Computed values

At the PET-MAD corrected by r2SCAN+rVV10, by thermodynamic integration level, Cu$_2$TlSe$_2$ [P$\bar{3}$m1] shows a temperature of fusion (T$_{fus}$) of 684 K, a latent heat of melting from a potential corrected by density functional theory of 44.5 kJ/mol and a volume change on melting (DFT-corrected potential) of 4.5 %.